Computed values

Calculations on intermetallic Li7Zn in Fm-3m with r2SCAN yield a unit cell volume (32 atoms) of 582.1 Å³.
Calculations on cesium rubidium lithium telluride (CsRbLi2Te2) in P4mm with r2SCAN yield a cell volume V of 205.6 Å³ and a number of formula units Z of 1.
Calculations on K3Ag2AuAs2 in C2/m with HSE06 yield a volume of the conventional unit cell (Z = 2) of 454.3 Å³.
Calculations on ZrSi3C2Ge2 in P3m1 with rev-vdW-DF2 yield a cell volume (Z = 1) of 124.8 Å³.
Calculations on hafnium vanadium sulfide (Hf2VS6) in P-3m1 with PBE+D3(BJ) yield a conventional cell volume of 178.6 Å³ and a number of formula units Z of 1.
With r2SCAN, we obtain for indium gallium arsenide (InGa3As4) in Amm2 a conventional cell volume of 386.6 Å³ and a number of atoms in the cell of 16.
Calculations on magnesium titanium fluoride (MgTiF6) in Fm-3m with PBE yield a conventional cell volume (32 atoms) of 472.0 Å³ and a volume per atom of 14.75 Å³.
Calculations on NiGeTeO6 in P42nm with r2SCAN yield a unit cell volume of 184.1 Å³, a number of atoms in the cell of 18 and a volume per atom of 10.23 Å³.
With LDA, we obtain for intermetallic Ti4TaAl5 in P4/mmm a cell volume V of 155.1 Å³ and a number of atoms in the cell of 10.
Calculations on Rb3VSe4 in I-43m with HSE06 yield a volume of the conventional unit cell of 572.9 Å³ and a number of formula units Z of 2.
Calculations on copper mercury gallium telluride (CuHg2GaTe4) in Cm with r2SCAN yield a volume of the conventional unit cell (Z = 2) of 499.3 Å³ and a volume per atom of 31.20 Å³.
With PBE+D3(BJ), we obtain for Pb3SiGe2Cl18 in R32 a cell volume (hexagonal axes, 72 atoms) of 2167 Å³ and a volume per atom of 30.09 Å³.
Calculations on cadmium mercury zinc sulfide (CdHgZn2S4) in Cm with AM05 yield a unit cell volume of 360.3 Å³, a number of formula units Z of 2 and a volume per atom of 22.52 Å³.
With r2SCAN, we obtain for CaAl2Te4 in Cccm a cell volume of 902.0 Å³, a number of formula units Z of 4 and a volume per atom of 32.21 Å³.
Calculations on Ba2Sr2NiFeMo2O12 in Pmmm with r2SCAN yield a volume of the unit cell (Z = 1) of 253.2 Å³.
Calculations on intermetallic TiSn in I4/mmm with PET-MAD-S 1.6 (machine-learned potential) yield a conventional cell volume (Z = 4) of 174.0 Å³.